First-principles data

crystal, symmetry, functional, Frohlich mass (hole) [m0], electron Fröhlich mass [m0]
ZnSiAsP, I2_12_12_1, DFT (r2SCAN), 0.39, 0.38
YBi(PO4)2, I-4m2, DFT (r2SCAN), 1.1, 1.1
ZnIr2S4, Fd-3m, DFT (r2SCAN), 1.5, 0.38
Rb2CaH4, I4/mmm, DFT (r2SCAN), 2.7, 1.1
W2SeS3, Pm, DFT (r2SCAN), 0.71, 0.57